First-principles data

## AgCa$_{2}$Si$_{3}$ [Fddd]
r2SCAN meta-GGA results
bulk modulus: 68 GPa

## TaCu$_{3}$Se$_{2}$S$_{2}$ [Pmn2$_{1}$]
r2SCAN meta-GGA results
net moment: 0.00 μB/atom